DFT results

[r2SCAN with HSE06 band edges] pre-perovskite lead(II) titanate, Al-for-Ti substitution (Al_Ti) (remark: further charges may be stable): luminescence band width at 300 K for capture of an electron by the defect with charge 0 = 0.61 eV
[HSE06+D3(BJ)] ordered InSe0.75S0.25 (R3m), +0.5% axial strain in the [11-20] direction: lowest optical phonon frequency at Γ (imaginary shown as negative) = 22.66 cm-1
[r2SCAN+U] mullite-type Ga2Fe2Bi2O9: electron effective mass along [001] = 1.6 mₑ
[r2SCAN meta-GGA] Ba2AgAu3In4 (P-4m2): real part of the dielectric constant at a wavelength of 633 nm = -13, imaginary relative permittivity (2nk) at 633 nm = 17